Simulation summary

formula	symmetry	method	cell volume (22 atoms) [Å³]
W5Al6	#65	EAM (force field)	382.9